First-principles data

DFT-HSE06 run on 2H-WS₂ (space group P6₃/mmc), Na_W finished: zero phonon line (hole capture at charge -2) = 1.03 eV, relaxation energy (hole capture at charge -2) = 0.04 eV, emission peak if radiative (hole capture at charge -2) = 0.99 eV, emission width at 300 K (hole capture at charge -2) = 0.11 eV
DFT-r2SCAN run on GaNiCoCr (space group F4̄3m) finished: unscreened plasma energy of free electrons = 2.37 eV, lowest plasmon = 15.93 eV, sunlight absorbed by an opaque piece = 47 %, daylight through a 10 nm film = 14 %, mean interband ε2 from 800 to 2500 nm = 23